DFT results

GGA-PBEsol run on Fe6Ga2Al [C2/m] finished: total spin moment = 13.20 μB per formula unit
r2SCAN+rVV10 run on Zn(OH)F [Pnma] finished: magnetic moment = 0.00 μB per formula unit